DFT results

compound	symmetry	system	method	remark	electronic heat capacity coefficient γ [mJ/(mol K²)]	observed
B20 MnSi	-	-	PBEsol+DMFT	-	11.062	Sommerfeld coefficient = 36 mJ/(mol K²) (from C/T extrapolated to 0 K)
CuNi$_6$Rh	P4/mmm, #123	-	PBEsol+DMFT	-	69.976	-
AlGaPd$_2$Co$_2$Re$_2$	P$\bar{4}$m2, #115	-	PBEsol+DMFT	-	61.184	-
Al$_2$CuNi	Fm$\bar{3}$m, #225	-	PBEsol+DMFT	-	2.224	-
CuCoTi$_4$	P4/mmm, #123	+0.5% isotropic strain within the (110) plane	PBEsol+DMFT	-	13.614	-
VZr$_2$C$_3$	Immm, #71	lattice parameters set to Zr$_2$TiC$_3$ values	PBEsol+DMFT	-	6.540	-
RuLi$_2$O$_3$	C2/m, #12	-	PBEsol+DMFT	-	26.100	-
CuPt$_5$Co$_4$	P4/mmm, #123	+2% isotropic strain within the (001) plane	PBEsol+DMFT	-	192.3	-
Co3Al	Fm-3m	-	PBEsol+DMFT	-	93.12	-
Ti$_2$Se$_3$Te	P$\bar{6}$m2, #187	-	PBEsol+DMFT	-	5.172	-
InNi$_2$Ba$_2$	R$\bar{3}$m, #166	P = 4 GPa	PBEsol+DMFT	-	12.185	-
CrB-type NbB	-	-	PBEsol+DMFT	-	1.262	Sommerfeld coefficient = 1.55 mJ/(mol K²)
Pd5In	R32	-	PBEsol+DMFT	-	6.660	-
Re$_3$TaTi	Fmm2, #42	-	PBEsol+DMFT	-	7.565	-
BiTi	P2$_1$3, #198	-	PBEsol+DMFT	-	4.096	-
AuPd$_2$V	P4/mmm, #123	lattice parameters set to VPd$_2$Cu values	PBEsol+DMFT	-	9.816	-
Ti8Sn	I4/mmm	-	PBEsol+DMFT	-	35.478	-
Ni$_7$Nb	Fm$\bar{3}$m, #225	-	PBEsol+DMFT	-	42.784	-
Ni$_2$Co$_2$Fe	R3m, #160	-	PBEsol+DMFT	-	86.30	-
FeKO$_3$	R$\bar{3}$m, #166	-	PBEsol+DMFT	-	15.805	-
Co$_7$V	P$\bar{6}$m2, #187	-	PBEsol+DMFT	-	59.912	-
Co2CuAl	P4/mmm	-	PBEsol+DMFT	-	36.248	-
Ir$_2$CoMn$_{13}$	P4/mmm, #123	-	PBEsol+DMFT	-	118.54	-
AlNiCo	I4mm, #107	-	PBEsol+DMFT	-	15.015	-
Fe$_2$VB$_4$	Immm, #71	-	PBEsol+DMFT	-	42.161	-
Ni$_2$Si	Fm$\bar{3}$m, #225	-	PBEsol+DMFT	-	6.774	-
Pd$_2$TiHfGe$_4$	P4mm, #99	-	PBEsol+DMFT	-	14.584	-
Co$_3$Ti$_2$	I4/mmm, #139	lattice parameters set to Fe$_2$Co$_3$ values	PBEsol+DMFT	-	19.610	-
Al$_2$Ti$_6$C	Fm$\bar{3}$m, #225	-	PBEsol+DMFT	-	67.770	-
GaInNb$_6$	Pm$\bar{3}$, #200	-	PBEsol+DMFT	doubtful: the cell's symmetry or starting geometry may have kept it from a lower structure	41.512	-
Al$_2$Co$_3$Ta	P4/mmm, #123	-	PBEsol+DMFT	-	8.424	-
NbSbTe	P4/nmm, #129	-	PBEsol+DMFT	-	9.375	-